Compound  Space group  Case  Method  Remark  Result  experiment
tetragonal Ti₂NbSi  P4₂/n  (110) surface plane  PBEsol  -  surface energy 2.2 J/m2  -
Ca4Ru6O19  I23  -  r2SCAN  -  formation energy -1.7 eV/atom  -
orthorhombic NbW  Cmmm  -  r2SCAN  -  nearest neighbours (Nb–Nb) 2.78 Å; nearest neighbours (W–W) 2.78 Å  -
Hf₀.₆B₀.₄O₁.₈/InGaAs₂ heterojunction  -  -  r2SCAN  a learned potential made the glass; this method failed its lab check  insulator density 6.432 g/cm³; insulator's optical permittivity 3.334  -
orthorhombic Sc₅Pt₂Te₂  Cmce  -  r2SCAN  -  electrons per atom (filled shells, Sc 3d) 1.8; band centre from the Fermi level (filled shells, Sc 3d) -2.25 eV; electrons per atom (filled shells, Pt 5d) 8.9; band centre from the Fermi level (filled shells, Pt 5d) -3.80 eV; electrons per atom (filled shells, Te 5s) 1.7; band centre from the Fermi level (filled shells, Te 5s) -12.28 eV  -
tetragonal La₂Ni₄GaSi₃  P4̄m2  -  r2SCAN  -  shear modulus 51.7 GPa; Young's modulus 136 GPa; Poisson ratio 0.32; density 6.76 g/cm³; hydrostatic bulk modulus 126 GPa; universal anisotropy index 0.89  -
alpha-Ti  P6₃/mmc  -  r2SCAN  -  lattice constant a 2.936 Å; lattice constant c 4.638 Å  a = 2.95, c = 4.683 Å (α, hcp)
half-Heusler LaPdBi  -  N dopant on a Bi site, in the growth that favours it most  r2SCAN+rVV10 with HSE06 band edges  -  formation energy with Fermi level in mid gap 3.23 eV  -
CuInPbTe3Se  P1  -  HSE06  doubtful  calculated band gap 0.4 eV  -
tetragonal CaMg₂SbN  P4/mmm  at 300 K  r2SCAN  -  lattice thermal conductivity 5.6 W/(m K); isotopically pure lattice thermal conductivity 5.7 W/(m K); lattice thermal conductivity in 100 nm grains 4.2 W/(m K); lattice thermal diffusivity 2.8 mm²/s; isochoric heat capacity 1.97 MJ/(m³ K); heat capacity weighted anharmonic linewidth percent of frequency 2.6  -
tetragonal Ag₂Zn₉Al  P4/mmm  -  r2SCAN  -  states at the Fermi level per eV per atom of its element (Ag 4d) 0.051; states at the Fermi level per eV per atom of its element (Zn 3d) 0.008; states at the Fermi level per eV per atom of its element (Al 3p) 0.28  -
monoclinic HfSSe  C2/m  at 1.5 GPa  mBEEF  -  electron effective mass 0.56 m_e  -
chalcophanite (ZnMn₃O₇·3H₂O)  -  -  r2SCAN+SOC  -  magnetic anisotropy constant 0.097 MJ/m³; magnetic anisotropy energy 0.034 meV per magnetic atom; spin magnetisation 0.63 T  -
orthorhombic Sr₃Mg₂Al₉  Immm  -  r2SCAN  -  plasma frequency 3.71 eV; rms Fermi velocity 5.77 ×10⁵ m/s; resistivity times mean free path 22.6 ×10⁻¹⁶ Ω m²; lowest plasma frequency 3.09 eV; highest plasma frequency 4.33 eV; resistivity times mean free path along best axis 19.0 ×10⁻¹⁶ Ω m²  -
TmOs2Si2  I4/mmm  189Os Mössbauer spectrum  r2SCAN  -  isomer shift against a source of ¹⁸⁹Ir (Os) 0.18 mm/s  -
tetragonal Hf₂NbCu  P4/mmm  -  r2SCAN  elastically unstable  density 11.6 g/cm³  -